First-principles data

* BAlNAs (R3m): PET-OMat-S (machine-learned potential) volume of the unit cell (hexagonal axes, 24 atoms) 302.7 Å³
* Fe<sub>2</sub>Ge (P-62m): r²SCAN volume of the unit cell 112.5 Å³, number of formula units Z 3
* strontium digermanide (Cmmm): r²SCAN volume of the unit cell (Z = 10) 766.2 Å³
* Ra2AcTaO6 (R3): r²SCANh volume of the unit cell (hexagonal axes) 536.1 Å³, number of formula units Z 3
* potassium hydride (P6<sub>3</sub>/mmc): r²SCAN volume of the unit cell 90.28 Å³, number of formula units Z 2
* Pb3SSe2 (I4/mmm): PBEsol volume of the unit cell 330.2 Å³, number of atoms in the cell 12
* Mg<sub>2</sub>InNpO<sub>6</sub> (R3): r²SCAN volume of the unit cell (hexagonal axes, Z = 3) 363.0 Å³
* LuBr<sub>2</sub>Cl (C2/m): r²SCAN+rVV10 volume of the unit cell (16 atoms) 505.3 Å³
* LiEuTe (Pnma): PBE volume of the unit cell (Z = 4) 317.0 Å³, volume per atom 26.42 Å³
* AgGaSiO<sub>5</sub> (P2): r²SCAN volume of the unit cell (48 atoms) 781.0 Å³
* La<sub>4</sub>CrOSe<sub>6</sub> (Pmn2<sub>1</sub>): r²SCAN volume of the unit cell (Z = 4) 1180 Å³
* rock-salt sodium bromide: PET-OMAD-S (machine-learned potential) volume of the unit cell 208.9 Å³, number of atoms in the cell 8
* CaCdZn<sub>6</sub>S<sub>8</sub> (P-42m): SevenNet-0 (machine-learned potential) volume of the unit cell (Z = 1) 355.2 Å³
* NbPtS<sub>4</sub> (P2/m): LDA volume of the unit cell 109.5 Å³, number of atoms in the cell 6
* SrNiAgSi (R3m): r²SCAN volume of the unit cell (hexagonal axes) 248.1 Å³, number of atoms in the cell 12, volume per atom 20.68 Å³
* In<sub>3</sub>Ga<sub>2</sub>As<sub>2</sub>PSb<sub>2</sub> (C2): PBEsol (remark: doubtful: it relaxed to a cell whose proportions differ from the given one's by over 8%) volume of the unit cell 1111 Å³, number of formula units Z 4